Fe$_3$Al$_2$Si$_3$ in P$\bar{1}$, No. 2 / r²SCAN / molar heat capacity at constant volume at 50 K 11.2 J/(mol K) / molar heat capacity at constant volume at 100 K 58.4 J/(mol K) / molar heat capacity at constant volume at 200 K 132.8 J/(mol K) / molar heat capacity at constant volume at 298 K 164.0 J/(mol K) / molar heat capacity at constant volume at 600 K 189.6 J/(mol K) / molar heat capacity at constant volume at 1000 K 196.0 J/(mol K)
Hf$_2$Co$_6$B in Fm$\bar{3}$m, No. 225, +0.75% (001) biaxial strain / PBEsol+DMFT / Sommerfeld coefficient γ 33.300 mJ/(mol K²)